Calculated properties

| crystal | space group | functional | unit-cell volume (8 atoms) [Å³] | volume per atom [Å³] |
|---|---|---|---|---|
| La-Au-Al compound LaAu₄Al₃ | P4/mmm | HISS | 159.8 | 19.98 |